Simulation summary

orthorhombic Ca1 Sb2 (space group Cmcm, no. 63) by r2SCAN+rVV10 → N(EF) with SOC 0.22 per eV per atom
Y2PtAs2 (space group P63mc) by r2SCAN → N(EF) with SOC 0.14 per eV per atom
rhombohedral Pt2 Te3 (space group R-3m, no. 166) by r2SCAN+rVV10 → N(EF) with SOC 0.26 per eV per atom
hexagonal Bi2 Hf6 Si1 (space group P-62m, no. 189) by r2SCAN → N(EF) with SOC 0.53 per eV per atom
HgSbAs (space group C2/m) by r2SCAN+rVV10 → N(EF) with SOC 0.32 per eV per atom
Rb2Tl2Br5 (space group Ima2) by r2SCAN+rVV10 → N(EF) with SOC 0.12 per eV per atom
tetragonal Al3 Au1 Rh2 (space group P4/mmm, no. 123) by r2SCAN → N(EF) with SOC 0.26 per eV per atom
monoclinic Ge13 Pt4 Y3 (space group Cc, no. 9) by r2SCAN → N(EF) with SOC 0.24 per eV per atom
cubic Ga1 Pt1 Ta6 (space group Pm-3, no. 200) by r2SCAN → N(EF) with SOC 1.04 per eV per atom
triclinic Ag9 Au2 Cu1 (space group P-1, no. 2) by r2SCAN → N(EF) with SOC 0.26 per eV per atom
hexagonal As1 Au2 Ba2 Bi1 (space group P-6m2, no. 187) by r2SCAN+rVV10 → N(EF) with SOC 0.10 per eV per atom
monoclinic Ca2 Pt2 Sn1 (space group C2/c, no. 15) by r2SCAN → N(EF) with SOC 0.50 per eV per atom
trigonal Bi1 Cs3 Se9 U2 (space group P-3m1, no. 164) by r2SCAN+rVV10 → N(EF) with SOC 0.18 per eV per atom
Ca2AuSb (space group P4/mmm) by r2SCAN+rVV10 → N(EF) with SOC 0.28 per eV per atom
tetragonal Pd7 Se2 Sn1 (space group I4/mmm, no. 139) by r2SCAN → N(EF) with SOC 0.61 per eV per atom
orthorhombic Hf2 N1 Ni1 (space group Cmcm, no. 63) by r2SCAN → N(EF) with SOC 0.44 per eV per atom, cohesive energy Ec including the spin-orbit interaction 6.49 eV per atom
TmAgSn (space group P63mc) by r2SCAN → N(EF) with SOC 0.13 per eV per atom
TiTe4 (space group P4/mcc) by r2SCAN+rVV10 → N(EF) with SOC 0.30 per eV per atom
monoclinic Ir1 Se1 Te2 Y4 (space group P2/m, no. 10) by r2SCAN+rVV10 → N(EF) with SOC 0.57 per eV per atom
tetragonal Ga2 Nb5 Sb1 (space group I4/mcm, no. 140) by r2SCAN → N(EF) with SOC 0.20 per eV per atom
tetragonal Nb3 Rh1 Ta4 (space group P4/mmm, no. 123) by r2SCAN → N(EF) with SOC 1.02 per eV per atom, cohesive energy Ec including the spin-orbit interaction 6.95 eV per atom
B2 YbRh by r2SCAN → N(EF) with SOC 2.03 per eV per atom
monoclinic Sb2 Zn3 (space group C2/m, no. 12) by r2SCAN+rVV10 → N(EF) with SOC 0.014 per eV per atom
Ba2AgGa4Sn3 (space group P-4m2) by r2SCAN → N(EF) with SOC 0.44 per eV per atom
LaHfZrIr2 (space group I-4m2) by r2SCAN → N(EF) with SOC 0.82 per eV per atom, cohesive energy Ec including the spin-orbit interaction 6.53 eV per atom
Hf2Co (space group Fd-3m) by r2SCAN → N(EF) with SOC 0.93 per eV per atom, cohesive energy Ec including the spin-orbit interaction 5.76 eV per atom
monoclinic Au4 Th1 (space group C2/m, no. 12) by r2SCAN → N(EF) with SOC 0.40 per eV per atom
orthorhombic Au4 Mg1 (space group Imma, no. 74) by r2SCAN → N(EF) with SOC 0.29 per eV per atom
rhombohedral Ag1 S1 Se3 Sn2 (space group R-3m, no. 166) by r2SCAN+rVV10 → N(EF) with SOC 0.43 per eV per atom
tetragonal Ga2 In1 Ir2 (space group I4/mmm, no. 139) by r2SCAN → N(EF) with SOC 0.22 per eV per atom
tetragonal In1 Ir4 Sn3 Sr2 (space group P-4m2, no. 115) by r2SCAN → N(EF) with SOC 0.46 per eV per atom
cubic Ge6 Rh7 Yb4 (space group Im-3m, no. 229) by r2SCAN → N(EF) with SOC 1.48 per eV per atom